First-principles data

With PBEsol, we obtain for Ga5Al3As8 (R3m) a formation energy of -0.36 eV/atom. Calculations on 2H-BaCoO3 (P63/mmc) with r2SCAN (remark: the magnetic order is undecided) yield a net magnetic moment of 0.20 μB/atom. With r2SCAN, we obtain for TiWP (P-62m) a bulk modulus of 235 GPa. With HSE06, we obtain for Pb2Sb2S3Po2 (P-3m1) a computed smallest direct gap of 0.409 eV. Calculations on the Va_Pd^{0} defect in Pd4S (P-42_1c) (in the palladium-rich limit) with r2SCAN yield a formation energy of 0.65 eV. Calculations on schafarzikite-type NiSb2O4 with r²SCAN+U yield a shear modulus of 22.0 GPa, a Young's modulus of 59.2 GPa, a Poisson ratio of 0.35, a density of 5.75 g/cm³, a hydrostatic bulk modulus of 64.0 GPa and a universal anisotropy index of 4.1. Calculations on the Va_Ag^{0} defect in Ba2AgAuAs2 (P-6m2) (24-atom supercell) with optB88-vdW yield a density of states within about 0.4 eV of the Fermi level of 0.221 states/eV per atom. Calculations on the Pt_Ta defect in melt-quenched amorphous Ta2O5 with HSE06 (remark: this method missed its lab check; a learned potential made the glass) yield a standard deviation over sites of the vertical level above valence band (charge 0 to -1) of 0.37 eV, a standard deviation over sites of the vertical level above valence band (charge -1 to 0) of 0.11 eV, a standard deviation over sites of the vertical level above valence band (charge -2 to -1) of 0.35 eV, a standard deviation over sites of the vertical level above valence band (charge -2 to -3) of 0.52 eV, a standard deviation over sites of the vertical level above valence band (charge -3 to -2) of 0.41 eV and a standard deviation over sites of the vertical level above valence band (charge -4 to -3) of 0.27 eV.